CoCu2Sc8 (P-1) by r²SCAN → energy above the convex hull 87 meV/atom, cohesive energy 4.15 eV atom⁻¹, density of states at the Fermi energy 0.86 per eV per atom, band value of the electronic specific heat coefficient 22.4 mJ/(mol K²), crystal density 4.02 g cm⁻³
Cu2Ga2Sc (Immm) by r²SCAN → energy above the convex hull 37 meV/atom, cohesive energy 3.88 eV atom⁻¹, density of states at the Fermi energy 0.33 per eV per atom, band value of the electronic specific heat coefficient 3.90 mJ/(mol K²), crystal density 6.78 g cm⁻³